Computed values

compound; space group; case; method; result
Ru3P2; P-3m1, no. 164; Ru(P)^0, calculated in a cell of 30 atoms; HSEsol; average DOS within approximately ±0.4 eV of the Fermi level 0.392 states/eV per atom
eta-Nb3Ni2Si; -; -; DFT-r2SCAN; "bare plasma frequency ωpl 1.64 eV; root mean square (RMS) electron velocity on the Fermi surface 1.44 ×10⁵ m/s; product of electrical resistivity ρ and carrier mean free path λ 27.7 ×10⁻¹⁶ Ω m²"